Simulation summary

Hg$_3$Zn$_3$Se$_3$Te$_2$S in P31m, #157 / Stillinger-Weber (force field) / unit cell volume: 319.9 Å³ / number of formula units Z: 1
Mg$_2$Ge$_2$N$_3$Cl$_3$ in R3, #146 / SevenNet-0 (machine-learned potential) / unit cell volume (hexagonal axes, 30 atoms): 464.7 Å³ / volume per atom: 15.49 Å³
MnZn$_2$Ga$_2$P$_4$ in P$\bar{4}$2$_1$m, #113 / r²SCAN+rVV10 / unit cell volume: 1344 Å³ / number of atoms in the cell: 72
In$_3$Sb in Pmm2, #25 / r²SCAN / unit cell volume (4 atoms): 111.0 Å³ / volume per atom: 27.76 Å³